DFT results

[PET-OMat-S+D3(BJ) (machine-learned potential)] AuYOS (space group No. 67), under biaxial strain of +1% in the (001) plane: cell volume per atom = 17.3 Å^3/atom